[TM] ScPt2Cd (#123): unit-cell volume = 68.29 Å³, number of atoms in the cell = 4
[r2SCANh] SrIn2As2 (#194): volume of the unit cell = 283.3 Å³, number of formula units Z = 2, volume per atom = 28.33 Å³
[r2SCAN] Sc4Hf4Ni2Al9 (#187): unit cell volume (Z = 1) = 332.5 Å³
[PBEsol] Sc2BiS (#166): unit cell volume (hexagonal axes) = 253.1 Å³, number of formula units Z = 3, volume per atom = 21.09 Å³
[r2SCAN] Hf2RuTiO8 (#65): cell volume (Z = 2) = 276.6 Å³, volume per atom = 11.53 Å³
[SevenNet-0 (machine-learned potential)] Hf2TiNbO8 (#1): conventional cell volume (12 atoms) = 133.8 Å³
[PET-OMat-S (machine-learned potential)] VS (Pnma): unit cell volume = 108.7 Å³, number of atoms in the cell = 8, volume per atom = 13.58 Å³
[PET-OMat-S (machine-learned potential)] Y3AgAl3Ge2 (#189): cell volume V = 184.8 Å³, number of formula units Z = 1
[HSE06] Ba2TaSbO6 (#146): conventional cell volume (hexagonal axes) = 493.2 Å³, number of atoms in the cell = 30
[SevenNet-l3i5+D3(BJ) (machine-learned potential)] SiGeO4 (#65): cell volume = 103.6 Å³, number of formula units Z = 2
[PBEsol] ZrTa7C4 (#156): unit-cell volume (Z = 1) = 167.1 Å³, volume per atom = 13.92 Å³
[r2SCAN] LuSb2O4Cl (#123): unit-cell volume = 122.7 Å³, number of formula units Z = 1
[r2SCAN+rVV10] Rb5GaI6 (C2/m): volume of the unit cell (Z = 2) = 1110 Å³
[MACE-MPA-0 (machine-learned potential)] PdCoGe (P63/mmc) (remark: not the ground state): volume of the unit cell (Z = 2) = 81.79 Å³
[PET-OMAD-S (machine-learned potential)] ordered Ba0.25Sr0.75Se0.25Te0.75 (#38): cell volume (16 atoms) = 573.3 Å³
[r2SCAN] Mg2FeH6 (#225): cell volume V = 257.0 Å³, number of formula units Z = 4
[r2SCAN] Na4Ga3Ge3O12Cl (#218): unit cell volume = 757.6 Å³, number of atoms in the cell = 46, volume per atom = 16.47 Å³
[PBEsol] VCr2 (#12): conventional cell volume = 139.8 Å³, number of formula units Z = 4, volume per atom = 11.65 Å³
[PBEsol] Sr3P2 (P-3m1): unit-cell volume = 147.8 Å³, number of atoms in the cell = 5
[GFN1-xTB (tight binding)] InGa4As5 (I-4): unit cell volume = 483.7 Å³, number of formula units Z = 2, volume per atom = 24.19 Å³
[r2SCAN] La2PaPO4 (R-3m): unit cell volume (hexagonal axes, 48 atoms) = 832.3 Å³
[PBEsol] Sn3GeS8 (#1): conventional cell volume = 319.7 Å³, number of formula units Z = 1
[r2SCAN] Ti3Ru (#63): volume of the unit cell (Z = 4) = 249.4 Å³
[r2SCAN+rVV10] RbLiPaS3 (#11): unit cell volume (12 atoms) = 325.0 Å³, volume per atom = 27.08 Å³
[r2SCAN] LiRu2ZnP2 (#99): cell volume V = 87.84 Å³, number of atoms in the cell = 6
[r2SCAN+rVV10] HgMnTe2 (#160): unit cell volume (hexagonal axes) = 323.2 Å³, number of formula units Z = 3
[PBEsol] Pt2Pd2SiGe3 (#6): unit-cell volume = 126.0 Å³, number of formula units Z = 1
[PET-OMat-S (machine-learned potential)] CoMoSi2 (#123): conventional cell volume (4 atoms) = 50.12 Å³, volume per atom = 12.53 Å³
[r2SCAN] TaSi (P-6m2): conventional cell volume = 31.78 Å³, number of atoms in the cell = 2
[PET-OMat-S (machine-learned potential)] Ti2Ge2Te7 (#12): volume of the conventional unit cell (22 atoms) = 704.8 Å³, volume per atom = 32.04 Å³
[r2SCAN+rVV10] Al2Si5C5N2 (#160): unit cell volume (hexagonal axes, Z = 3) = 434.7 Å³, volume per atom = 10.35 Å³
[WC] TaNbBi2 (Imm2): conventional cell volume = 179.9 Å³, number of formula units Z = 2